Computed values

Sc₂TeO₆ (P4₂/mnm), Zr dopant on a Sc site (Zr(Sc)), optimal growth conditions for forming the defect
functional: r2SCAN with HSE06 band edges
remark: further charges may be stable
energy of defect formation with the Fermi level at the gap centre: 0.29 eV